We ran r²SCAN on monoclinic YMoN₃ (P2₁/m, No. 11) (for T = 300 K) and found that its percentage ratio of third-order to harmonic forces under classical thermal sampling is 13, its four-phonon share of heat-carrying phonon scattering in per cent is 3 and its coherence contribution to lattice thermal conductivity in percent is 1. When tetragonal Be₂GeSiP₄ (I-4, No. 82) (for T = 300 K) is calculated with r²SCAN, the percentage ratio of third-order to harmonic forces under classical thermal sampling is 14, the four-phonon share of heat-carrying phonon scattering in per cent is 5 and the coherence contribution to lattice thermal conductivity in percent is 0.00. When monoclinic Sr₃Ga₂Sb₄ (C2/c, No. 15) (for T = 600 K) is calculated with r2SCAN+rVV10, the percentage ratio of third-order to harmonic forces under classical thermal sampling is 30, the four-phonon share of heat-carrying phonon scattering in per cent is 17 and the coherence contribution to lattice thermal conductivity in percent is 29. When trigonal LaZrSbO₆ (P312, No. 149) (for T = 600 K) is calculated with r²SCAN, the percentage ratio of third-order to harmonic forces under classical thermal sampling is 20, the four-phonon share of heat-carrying phonon scattering in per cent is 9 and the coherence contribution to lattice thermal conductivity in percent is 13. We ran r2SCAN+rVV10 on PtSe2 (R-3m) (at 600 K) and found that its percentage ratio of third-order to harmonic forces under classical thermal sampling is 21, its four-phonon share of heat-carrying phonon scattering in per cent is 13 and its coherence contribution to lattice thermal conductivity in percent is 0.00. We ran r2SCAN+U on columbite MnNb₂O₆ (for T = 600 K) and found that its percentage ratio of third-order to harmonic forces under classical thermal sampling is 21, its four-phonon share of heat-carrying phonon scattering in per cent is 8 and its coherence contribution to lattice thermal conductivity in percent is 29. We ran r2SCAN+U on orthorhombic ScWO₄ (Cmmm, No. 65) (for T = 300 K) and found that its percentage ratio of third-order to harmonic forces under classical thermal sampling is 15, its four-phonon share of heat-carrying phonon scattering in per cent is 5 and its coherence contribution to lattice thermal conductivity in percent is 2. When BiGeTe3 (P-31m) (at 300 K) is calculated with r2SCAN+rVV10, the percentage ratio of third-order to harmonic forces under classical thermal sampling is 20, the four-phonon share of heat-carrying phonon scattering in per cent is 8 and the coherence contribution to lattice thermal conductivity in percent is 4. When Ba2SnOF6 (Cc) (at 300 K) is calculated with r²SCAN, the percentage ratio of third-order to harmonic forces under classical thermal sampling is 20, the four-phonon share of heat-carrying phonon scattering in per cent is 15 and the coherence contribution to lattice thermal conductivity in percent is 33. We ran r2SCAN+U on ErCoO3 (Pnma) (at 300 K) and found that its percentage ratio of third-order to harmonic forces under classical thermal sampling is 14, its four-phonon share of heat-carrying phonon scattering in per cent is 5 and its coherence contribution to lattice thermal conductivity in percent is 3. We ran r2SCAN+U on NiGaF6 (R-3) (at 300 K) and found that its percentage ratio of third-order to harmonic forces under classical thermal sampling is 18, its four-phonon share of heat-carrying phonon scattering in per cent is 7 and its coherence contribution to lattice thermal conductivity in percent is 4. We ran r²SCAN on monoclinic LaS₂ (for T = 600 K) and found that its percentage ratio of third-order to harmonic forces under classical thermal sampling is 25, its four-phonon share of heat-carrying phonon scattering in per cent is 10 and its coherence contribution to lattice thermal conductivity in percent is 14.